formula; space group; system; method; remark; m_e* [m_0]
C8H14S4; P-1; -; r2SCAN+rVV10; -; 2.90
BaNa2HfSe3S; Cm; -; BEEF-vdW; -; 0.97
SnGe5SeTe5; Cm; -1.5% uniaxial strain along [001]; r2SCAN; -; 0.23
Ga3Al3Sb2PAs3; Cm; +1.5% uniaxial strain along [100]; HSE06; -; 0.24
CaTi4O9; P4/n; -; r2SCAN; -; 1.40
C16H17NO2; P-1; -; r2SCAN+rVV10; -; 7.90
Li2In2SiS6; Cc; -; r2SCAN; -; 0.45
Zn2SnAs2I2; P-4m2; -; HSE06 with spin-orbit coupling where it matters; -; 0.21
Ca2CdH6; Fm-3m; -; PBEsol; doubtful: the gap is so narrow that the bands may be inverted; 0.53
1T-PtS2; P-3m1; +3% biaxial strain in the (10-10) plane, other dimensions held; r2SCAN+D3(BJ); -; 0.33
Ag3VTe4; Pmn21; -; r2SCAN+rVV10; -; 1.80
Rb3CdPu2O9; Cm; -; r2SCAN; -; 11.00